Calculated properties

Calculations on Sc4Ni6SnGe3 in Pm with PBEsol yield a cell volume V of 209.6 Å³ and a number of atoms in the cell of 14.
With MS2, we obtain for Heusler ZrCu$_{2}$Al in Fm-3m, #225 a volume of the conventional unit cell of 235.6 Å³ and a number of formula units Z of 4.
With PBEsol, we obtain for ZnNiSb in F-43m a volume of the conventional unit cell (12 atoms) of 200.6 Å³.
Calculations on MgZn4S4Se in R3m with PBE yield a volume of the unit cell (hexagonal axes) of 642.1 Å³ and a number of formula units Z of 3.
With MACE-MPA-0 (machine-learned potential), we obtain for monoclinic bismuth tantalate in P2/c, #13 a unit cell volume (Z = 2) of 167.7 Å³ and a volume per atom of 13.98 Å³.
With GFN1-xTB (tight binding), we obtain for ZrMoS4 in P-6m2 (remark: doubtful: it relaxed to a cell whose proportions differ from the given one's by over 8%) a unit cell volume (6 atoms) of 116.7 Å³.
With PET-OMat-S (machine-learned potential), we obtain for monoclinic ZrNb in P2$_{1}$/m, #11 a unit cell volume (Z = 2) of 82.15 Å³.
With r2SCAN, we obtain for tetragonal PtSnO$_{4}$ in I4$_{1}$md, #109 a cell volume (Z = 4) of 275.8 Å³.
With PET-OMAD-S (machine-learned potential), we obtain for TiNbC2 in P4/mmm a volume of the unit cell of 41.96 Å³, a number of atoms in the cell of 4 and a volume per atom of 10.49 Å³.
Calculations on trigonal AlB$_{2}$N$_{2}$P in P3m1, #156 with MACE-MPA-0 (machine-learned potential) yield a volume of the unit cell of 57.86 Å³, a number of formula units Z of 1 and a volume per atom of 9.643 Å³.
Calculations on rhombohedral Er$_{3}$Rh$_{5}$Zn$_{2}$ in R-3m, #166 with r2SCAN yield a unit cell volume (hexagonal axes, Z = 3) of 501.3 Å³.
With SevenNet-l3i5 (machine-learned potential), we obtain for PdIr3Ge2Si2 in Pm a volume of the conventional unit cell of 121.9 Å³, a number of formula units Z of 1 and a volume per atom of 15.24 Å³.
Calculations on 1T'-TaTe2 in C2/m with r²SCAN+rVV10 yield a conventional cell volume (Z = 6) of 480.6 Å³.
With r²SCAN+rVV10, we obtain for tetragonal ordered Zr$_{0.5}$Ti$_{0.5}$O$_{2}$ in I4$_{1}$md, #109 a unit cell volume of 276.9 Å³ and a number of atoms in the cell of 24.
Calculations on monoclinic Hg3AsClI2 in No. 6 with PBEsol+SOC yield a volume of the conventional unit cell (7 atoms) of 226.4 Å³.
With PBE, we obtain for trigonal Pb$_{6}$Se$_{5}$Te in P3m1, #156 a cell volume V of 454.9 Å³, a number of atoms in the cell of 12 and a volume per atom of 37.91 Å³.
With LDA, we obtain for VC in P-6m2 a volume of the conventional unit cell (2 atoms) of 17.63 Å³.
With HSE06, we obtain for rhombohedral CaB$_{2}$HfO$_{6}$ in R-3c, #167 a volume of the conventional unit cell (hexagonal axes) of 684.8 Å³, a number of atoms in the cell of 60 and a volume per atom of 11.41 Å³.
Calculations on orthorhombic HfTaO$_{4}$ in Cmmm, #65 with MACE-MPA-0 (machine-learned potential) yield a cell volume of 148.4 Å³ and a number of atoms in the cell of 12.
With PBEsol, we obtain for monoclinic ordered W$_{0.5}$Mo$_{0.5}$N in Cc, #9 a conventional cell volume of 316.6 Å³, a number of atoms in the cell of 32 and a volume per atom of 9.894 Å³.
Calculations on monoclinic Ga$_{2}$IrO$_{5}$ in C2/c, #15 with r²SCAN+rVV10 yield a unit cell volume (32 atoms) of 316.5 Å³.
Calculations on zircon terbium vanadate with r2SCAN yield a conventional cell volume of 322.3 Å³ and a number of atoms in the cell of 24.
With SevenNet-l3i5 (machine-learned potential), we obtain for tetragonal NbWO$_{5}$ in I4mm, #107 a conventional cell volume of 269.6 Å³ and a number of atoms in the cell of 14.
With MS-B86bl, we obtain for Ba2FeH6 in Fm-3m a volume of the conventional unit cell (36 atoms) of 491.5 Å³ and a volume per atom of 13.65 Å³.
Calculations on orthorhombic HfSnSe$_{4}$ in Cmmm, #65 with MACE-MPA-0 (machine-learned potential) yield a unit cell volume (Z = 2) of 324.9 Å³ and a volume per atom of 27.07 Å³.
Calculations on V3Cr2 in R-3m with SevenNet-l3i5 (machine-learned potential) yield a conventional cell volume (hexagonal axes) of 188.9 Å³, a number of formula units Z of 3 and a volume per atom of 12.59 Å³.
With MACE-MPA-0 (a learned potential that was trained on PBE), at its own relaxed structure and not DFT's, we obtain for L21 Ru$_{2}$MnGa a cell volume V of 219.2 Å³ and a number of formula units Z of 4.
With r2SCAN, we obtain for tetragonal KTl$_{4}$F$_{5}$ in I4/m, #87 a volume of the unit cell (20 atoms) of 427.2 Å³.
With r²SCAN+rVV10, we obtain for antifluorite rubidium sulphide a volume of the unit cell of 457.8 Å³, a number of atoms in the cell of 12 and a volume per atom of 38.15 Å³.
With r2SCAN, we obtain for rhombohedral InGaAl2N4 in No. 166 a volume of the unit cell (hexagonal axes) of 231.0 Å³ and a number of formula units Z of 3.
With rVV10, we obtain for orthorhombic ordered Bi$_{2}$Te$_{1.5}$S$_{1.5}$ in Pmn2$_{1}$, #31 a unit cell volume of 650.9 Å³ and a number of atoms in the cell of 20.
Calculations on rhombohedral CSi$_{3}$ in R-3m, #166 with BLYP yield a cell volume V (hexagonal axes) of 385.4 Å³, a number of formula units Z of 6 and a volume per atom of 16.06 Å³.